MgPd$_3$Zn$_2$ intermetallic (#123)
functional: r2SCAN
states at the Fermi level: 0.22 per eV per atom